Calculated properties

* chalcopyrite AgGaSe2 [I-42d], interstitial Se (Se_i), defect formation energy minimized over growth conditions: r2SCAN+rVV10 with HSE06 band edges formation energy with Fermi level at valence band top (charge +2) 1.56 eV, formation energy with Fermi level at valence band top (charge +1) 1.25 eV, formation energy with Fermi level at valence band top (charge 0) 1.57 eV, formation energy with Fermi level at valence band top (charge -1) 3.65 eV, formation energy with Fermi level at valence band top (charge -2) 5.30 eV
* Se6TiV2 [C2/m]: r2SCAN+rVV10 layer net moment 2.32 μB per formula unit, layer thickness between outermost nuclei 3.15 Å, layer strain when freed 0.0 %, layer spacing in the crystal 6.32 Å, shortest contact between layers 3.75 Å
* C5H5NOS [Pna21]: r2SCAN+rVV10 electron density of states mass 8.1 m_e, effective density of conduction states at 300 K 5.8e+20 per cm³, distance to the next conduction band 0.00 eV, hole mass 7.4 m_e, hole density of states mass 6.0 m_e, effective density of valence states at 300 K 3.7e+20 per cm³
* CrGdNiSi4Sm [Pmmn], (0 1 1) facet: r2SCAN work function 3.36 eV
* MgAgAl [Imma]: r2SCAN colour CIELAB (L*) 88, colour CIELAB (a*) 1, colour CIELAB (b*) -1, colour CIELAB (C*) 1
* CaLa2Ru [R-3m]: optB88-vdW density of states within about 0.2 eV of the Fermi level 0.781 states/eV per atom, mean Fermi velocity 2.724 10⁵ m/s
* RbK2TeH [P4/mmm], Br substituting for Te, 1 in 8: LDA net spin moment of the cell 0.986 μB, largest spin moment on one atom 0.226 μB
* D023 MnPd3, dilute-limit Au incorporation: r2SCAN (remark: it replaces Pd; with a chemical potential of -0.09 eV for the replaced atom) heat of solution from its element -0.26 eV